1. MnSc2S4 [Fd-3m]: DFT (r2SCAN) bulk modulus 76 GPa